Computed values

Formula, Symmetry, Theory, Result
Zn3Ir4Si, I4/mmm, PBEsol, unit cell volume (16 atoms) 210.5 Å³; volume per atom 13.16 Å³
Ag2LiMg3, P4/mmm, OFR2, unit cell volume 108.0 Å³; number of atoms in the cell 6
Co2PtAl4, R-3m, LDA, unit cell volume (hexagonal axes) 274.4 Å³; number of formula units Z 3
NbPt3, Pm-3m, SCAN, unit cell volume 60.99 Å³; number of formula units Z 1